Simulation summary

Compound & Symmetry & Method & Bandgap calculated with spin–orbit coupling (SOC) [eV] \\
\hline
Ir₂Mg₂RhZn₅ & P4/mbm, No. 127 & r2SCAN & 0.00 \\